DFT results

Calculations on Ti4C2SbAs (No. 187) with r²SCAN yield a worst-axis resistivity scaling figure of merit ρ_0 × λ of 26.2 ×10⁻¹⁶ Ω m².
Calculations on Zr3AgN (No. 63) with r²SCAN yield a worst-axis resistivity scaling figure of merit ρ_0 × λ of 21.5 ×10⁻¹⁶ Ω m².